First-principles data

Crystal; Space group; Case; Method; Remark; Result
paracelsian-type SrGa₂Si₂O₈; -; Si antisite on the Ga site, crystallographic site 4e at (0.07, 0.69, 0.05), synthesis conditions most favoring the defect; r2SCAN with HSE06 band edges; further charges may be stable; "formation energy with Fermi level at valence band top (charge +1) -3.96 eV; formation energy with Fermi level at valence band top (charge 0) 1.57 eV; formation energy with Fermi level at valence band top (charge -1) 8.45 eV"
BaAl4O7; Pmn21; interstitial H, in the growth that favours it most; r2SCAN with HSE06 band edges; further charges may be stable; "formation energy with Fermi level at valence band top (charge +1) -2.48 eV; formation energy with Fermi level at valence band top (charge -1) 6.36 eV"
high-temperature GeS₂; -; interstitial Ge, growth conditions most conducive to defect formation; r2SCAN+rVV10 with HSE06 band edges; further charges may be stable; "formation energy with Fermi level at valence band top (charge +2) -1.63 eV; formation energy with Fermi level at valence band top (charge +1) 0.29 eV; formation energy with Fermi level at valence band top (charge 0) 1.31 eV; formation energy with Fermi level at valence band top (charge -1) 4.35 eV; formation energy with Fermi level at valence band top (charge -2) 7.33 eV"
CaP₂O₆; Cc; Y atom occupying a Ca lattice site, Wyck. 4a, frac. coords. 0.24 0.31 0.52, most defect-favoring growth limit; r2SCAN with HSE06 band edges; further charges may be stable; formation energy with Fermi level at valence band top (charge +1) -3.06 eV
SrMg₂Sb₂; P-3m1; vacant Sr site, growth conditions most conducive to defect formation; r2SCAN+rVV10 with HSE06 band edges; -; "formation energy with Fermi level at valence band top (charge +2) 2.93 eV; formation energy with Fermi level at valence band top (charge 0) 2.21 eV; formation energy with Fermi level at valence band top (charge -1) 2.24 eV; formation energy with Fermi level at valence band top (charge -2) 2.38 eV"
CdGa₄Sb₄Se; R3m; C atom occupying a Sb lattice site, Wyck. 3a, frac. coords. 0 0 0.75, most defect-favoring growth limit; r2SCAN+rVV10 with HSE06 band edges; -; "formation energy with Fermi level at valence band top (charge 0) 2.05 eV; formation energy with Fermi level at valence band top (charge -1) 2.07 eV"
ordered Hg₀.₂₅Cd₀.₇₅Te; P-4m2; vacant Hg site, growth conditions most conducive to defect formation; r2SCAN+rVV10 with HSE06 band edges; -; "formation energy with Fermi level at valence band top (charge +2) 1.41 eV; formation energy with Fermi level at valence band top (charge 0) 1.39 eV; formation energy with Fermi level at valence band top (charge -1) 1.71 eV; formation energy with Fermi level at valence band top (charge -2) 2.15 eV"
Zn2WO4; C2/c; W on Zn's site, in the growth that favours it most; r2SCAN with HSE06 band edges; -; "formation energy with Fermi level at valence band top (charge +1) 2.29 eV; formation energy with Fermi level at valence band top (charge 0) 2.85 eV; formation energy with Fermi level at valence band top (charge -2) 6.02 eV; formation energy with Fermi level at valence band top (charge -3) 7.54 eV"